Computed values

Formula & Space group & System & Functional & out-of-plane strain ε$_⊥$ for the (0001) orientation [%] \\
\hline
CaGe$_2$P$_2$ & R$\bar{3}$m, #166 & under biaxial strain of -0.8% in the (0001) plane & r2SCAN & 0.557 \\